Task: estimate the r²SCAN+rVV10 result for Ba5BiSbO2 (P4/mmm).
Answer: theoretical VBM–CBM gap 0.57 eV

Task: estimate the r2SCAN meta-GGA result for Cs4PoO5 (I4).
Answer: principal EFG component Vzz at the Cs site -11.9 ×10²¹ V/m², asymmetry parameter of the electric field gradient at Cs 0.83, Cs quadrupolar coupling constant CQ (absolute value) 0.990 MHz, highest pure quadrupole resonance frequency of cesium 0.196 MHz, principal EFG component Vzz at the Po site 6.50 ×10²¹ V/m² and asymmetry parameter of the electric field gradient at Po 0.00

Task: estimate the r²SCAN+rVV10 result for trigonal SiO2(10-10) on a rhombohedral MoS2(0001) substrate.
Answer: minimum distance across the interface d_min 2.61 Å

Task: estimate the DFT-LDA result for delta-TiH2 (Fm-3m) (uniaxial ε_[110] = +2%, ε⊥ = 0).
Answer: density of states within about 0.2 eV of the Fermi energy 0.547 states/eV per atom, avg. Fermi velocity vF 1.962 10⁵ m/s, energy relative to the unstrained structure 0.414 meV atom⁻¹ and σ_uniaxial (tensile > 0) 2.950 GPa

Task: estimate the HSE06 hybrid DFT result for HgZn2Se3 (Cmc21).
Answer: theoretical lowest direct bandgap 1.45 eV and theoretical Eg^SOC 1.33 eV

Q: What does r2SCAN meta-GGA give for YPt2Sn2 (P4/nmm)?
A: The interband imaginary permittivity ε″ at 0.5 eV is 36, the interband imaginary permittivity ε″ at 0.75 eV is 24, the interband imaginary permittivity ε″ at 1 eV is 22, the interband imaginary permittivity ε″ at 1.25 eV is 18, the interband imaginary permittivity ε″ at 1.5 eV is 15 and the interband imaginary permittivity ε″ at 2 eV is 14.

Q: What does r²SCAN+D3(BJ) give for CdI2-type TiTe2 (with the lattice vectors of TaTe2)?
A: The density of states within about 0.2 eV of the Fermi energy is 0.413 states/eV per atom and the avg. Fermi velocity vF is 4.353 10⁵ m/s.

Task: estimate the r²SCAN+rVV10 result for ordered Ba0.5Sr0.5Te (P4/mmm).
Answer: rms vibrational amplitude of barium along a single axis at T = 298 K 0.108 Å, rms vibrational amplitude of strontium along a single axis at T = 298 K 0.119 Å and rms vibrational amplitude of tellurium along a single axis at T = 298 K 0.112 Å